First-principles data

- Y2FeRh3(10-12) surface (No. 194): DFT-r2SCAN surface energy 1.65 J/m²
- YPdPtSi2 (P4/nmm): DFT-r2SCAN electrons per atom (filled shells, Y 4d) 2.1, band centre from the Fermi level (filled shells, Y 4d) -2.77 eV, electrons per atom (filled shells, Pd 4d) 9.3, band centre from the Fermi level (filled shells, Pd 4d) -3.94 eV, electrons per atom (filled shells, Pt 5d) 8.9, band centre from the Fermi level (filled shells, Pt 5d) -4.89 eV